| compound | space group | theory | result |
|---|---|---|---|
| ScAgTe2 | P2/m, No. 10 | r2SCAN meta-GGA | conventional cell volume (Z = 2) 233.4 Å³ |
| Ti2VCN2 | C2/m, No. 12 | DFT-LDA | volume of the unit cell (Z = 4) 217.2 Å³; volume per atom 9.049 Å³ |
| Sc2CoZn | P4/mmm, No. 123 | r2SCAN meta-GGA | volume of the unit cell (Z = 1) 68.52 Å³ |
| Li4Sm3YSe8 | R-3m, No. 166 | r2SCAN meta-GGA | cell volume V (hexagonal axes, Z = 3) 1151 Å³; volume per atom 23.97 Å³ |
| CsBa16O16 | Cmmm, No. 65 | DFT (PBEsol) | unit cell volume 1733 Å³; number of atoms in the cell 66; volume per atom 26.26 Å³ |
| PdPtZn2 | P4/mmm, No. 123 | r2SCAN meta-GGA | unit-cell volume 56.08 Å³; number of formula units Z 1 |
| Cs3AcPu2Te6 | C2/m, No. 12 | r2SCAN+rVV10 | unit cell volume 1019 Å³; number of atoms in the cell 24 |
| AgZnNbO4 | I-4, No. 82 | HSE06 hybrid DFT | unit cell volume 237.0 Å³; number of formula units Z 2 |
| SrNiTeO6 | R3 | r2SCAN+U | unit cell volume (hexagonal axes, Z = 3) 374.2 Å³; volume per atom 13.86 Å³ |
| SrPd2As2P2 | Immm, No. 71 | OFR2 | volume of the unit cell 294.4 Å³; number of atoms in the cell 14 |
| MoSi2-type Ti2Pd | I4/mmm | PET-OMAD-S (machine-learned potential) | unit cell volume (Z = 2) 93.21 Å³; volume per atom 15.54 Å³ |
| ordered Sc0.5Al0.5N | C2/m, No. 12 | SevenNet-0 (machine-learned potential) | conventional cell volume 162.4 Å³; number of atoms in the cell 16 |
| L12 Fe3Ga | Pm-3m | MACE-MPA-0 (machine-learned potential) | unit-cell volume 49.05 Å³; number of atoms in the cell 4; volume per atom 12.26 Å³ |
| TaNbCo4Al2 | P4/mmm, No. 123 | OFR2 | unit-cell volume 102.4 Å³; number of formula units Z 1 |
| Cs2ZnI3Cl | Immm | r2SCAN meta-GGA | unit cell volume (Z = 2) 576.2 Å³ |
| NaGaO2 | Pna21 | HSE06 hybrid DFT | unit cell volume (16 atoms) 211.7 Å³; volume per atom 13.23 Å³ |
| Ga2AlAs3 | I-4m2, No. 119 | SevenNet-l3i5 (machine-learned potential) | cell volume V 285.8 Å³; number of atoms in the cell 12 |
| CaCoNiAs2 | I-4m2 | MACE-MPA-0 (machine-learned potential) | volume of the conventional unit cell 165.9 Å³; number of formula units Z 2 |
| NiO8ICl | R3 | r2SCAN+rVV10 | cell volume (hexagonal axes, 33 atoms) 450.6 Å³ |
| Ni2AuAg | Fm-3m, No. 225 | r2SCAN meta-GGA | unit-cell volume (16 atoms) 221.6 Å³ |
| Nb6Zn2Mg3In | I4mm, No. 107 | r2SCAN meta-GGA | volume of the conventional unit cell 429.9 Å³; number of formula units Z 2 |
| Ba3Sc2O6 | I4/mmm, No. 139 | r2SCAN meta-GGA | cell volume 368.7 Å³; number of atoms in the cell 22 |
| Mg2B5 | C2/m, No. 12 | r2SCAN meta-GGA | cell volume 282.8 Å³; number of formula units Z 4 |
| Cu2BeSiS4 | I-42m | r2SCAN+rVV10 | volume of the unit cell 263.0 Å³; number of formula units Z 2 |